[r2SCAN+rVV10] La6SbAs2Se3 (C2/m, no. 12): reflectance (450 nm) = 28 %, reflectance (550 nm) = 28 %, reflectance (633 nm) = 22 %, reflectance (650 nm) = 20 %
[r2SCAN+U] CaCrNpO6 (P-31c, no. 163): quadrupole coupling size (Cr) = 0.112 MHz, highest NQR line (Cr) = 0.056 MHz, field gradient Vzz (O) = -3.65 ×10²¹ V/m², field gradient's asymmetry (O) = 0.86, quadrupole coupling size (O) = 2.26 MHz, highest NQR line (O) = 0.611 MHz
[r2SCAN+rVV10] Zr2SbSe6 (C2/m): plasma frequency = 1.64 eV, rms Fermi velocity = 3.29 ×10⁵ m/s, resistivity times mean free path = 64.1 ×10⁻¹⁶ Ω m², lowest plasma frequency = 0.79 eV, highest plasma frequency = 1.99 eV, resistivity times mean free path along best axis = 45.5 ×10⁻¹⁶ Ω m²
[DFT (r2SCAN)] NaLaPdO3 (C2/m, no. 12): bulk modulus = 83 GPa
[r2SCAN+rVV10] CsVOCl4 (C2, no. 5): bulk modulus = 14 GPa
[DFT (r2SCAN)] CuAlSiSe4 (I-4, no. 82): rms displacement at 298 K (Se, c) = 0.104 Å, rms displacement at 298 K (Se, perpendicular to c) = 0.098 Å
[r2SCAN+rVV10] Ba2GaGeN (P21/m, no. 11), neutral V(Ga) center, Ga-rich regime: unrelaxed formation energy = 3.53 eV
[hybrid DFT (HSE06)] TlCoMnS3 (P21/m, no. 11): calculated least direct gap = 1.32 eV
[DFT (r2SCAN)] FeCo2Pt6 (Fmmm, no. 69): resistivity times mean free path along worst axis = 14.8 ×10⁻¹⁶ Ω m², spin polarisation of current = 43 %
[an optimally tuned hybrid (PBE-based, with a spin-orbit correction)] spinel cadmium aluminate: calculated excess of the least direct gap over the band gap, by the optimally tuned hybrid = 0.00 eV
[r2SCAN+rVV10] CsBiO2 (C2/c, no. 15): shear modulus = 14 GPa, Young's modulus = 35 GPa
[DFT (r2SCAN)] LaV3SiBi (P-6m2, no. 187): net magnetic moment = 0.2 μB per atom
[DFT (r2SCAN)] Na2Cd3(P2O7)2 (P-1): energy above hull = 0.0 meV/atom, cohesive energy = 4.77 eV/atom, density = 4.30 g/cm³
[r2SCAN with HSE06 band edges] crystalline RhRu on amorphous Al2O3 (remark: a learned potential made the glass; doubtful): hole barrier = 3.58 eV
[hybrid DFT (HSE06)] LaCr2AmO6 (Pmc21, no. 26): calculated least direct gap = 3.09 eV
[hybrid DFT (HSE06)] Cu2CdGeTe2Se2 (Fmm2, no. 42), Pr(Cd) center (remark: 4f levels left out): transition level above valence band (+1/0) = 0.59 eV, transition level below conduction band (+1/0) = 0.02 eV